When In5Al (space group Cm) is calculated with r2SCAN, the reflectance (450 nm) is 88 %, the reflectance (550 nm) is 88 %, the reflectance (633 nm) is 87 % and the reflectance (650 nm) is 87 %. When CoPt3 (space group I4/mmm) is calculated with RPA@PBEsol (remark: doubtful: it includes the strain energy of another functional's geometry), the energy of formation is -0.10 eV per atom.